Simulation summary

At the r2SCAN meta-GGA level, monoclinic Sc2RuSi2 in C2/m, no. 12 shows a plasma energy of 2.1 eV, a root mean square Fermi speed of 0.21 ×10⁶ m/s, a states of both spins at Fermi level of 0.62 per eV per atom, an electron phonon coupling lambda of 0.42, a transport electron phonon coupling of 0.41 and a phonon energy below which half of the transport coupling lies of 22 meV. At the r2SCAN meta-GGA level, tetragonal YAg2Si2 in I4/mmm, no. 139 shows a plasma energy of 4.4 eV, a root mean square Fermi speed of 0.86 ×10⁶ m/s, a states of both spins at Fermi level of 0.19 per eV per atom, an electron phonon coupling lambda of 0.20, a transport electron phonon coupling of 0.21 and a phonon energy below which half of the transport coupling lies of 15 meV.